{"formula": "Sr2TeBr2", "sg": "R-3m", "xc": "vdW-DF-cx", "calculated minimum vertical band gap [eV]": 3.589}
{"formula": "B2PSb", "sg": "P-4m2", "xc": "HSE06", "calculated minimum vertical band gap [eV]": 1.274}
{"formula": "GeSnO3", "sg": "R-3", "case": "on the lattice of CdSnO3", "xc": "v2-sregTM", "calculated minimum vertical band gap [eV]": 1.317}
{"formula": "orthorhombic Ba₅SSe₄", "sg": "Immm", "case": "uniaxial ε_[010] = +2.4%, ε_⊥ = 0", "xc": "DD-RSH-CAM", "calculated minimum vertical band gap [eV]": 3.639}
{"formula": "triclinic C₁₈H₄F₄N₄O₄", "sg": "P1̄", "xc": "HSE06+D3", "calculated minimum vertical band gap [eV]": 2.926, "harmonic mean of the directional hole effective masses [m₀]": 6.077}
{"formula": "orthorhombic CaO₃Si", "sg": "Cmcm", "xc": "PBEsol", "calculated minimum vertical band gap [eV]": 3.818}
{"formula": "cubic HgO₂", "sg": "Pa3̄", "xc": "HSE06", "remark": "doubtful", "calculated minimum vertical band gap [eV]": 0.880}
{"formula": "tetragonal F₂Ra₂Te (100) surface", "sg": "I4/mmm", "case": "d_slab = 8.9 Å", "xc": "HSE06", "calculated minimum vertical band gap [eV]": 1.131}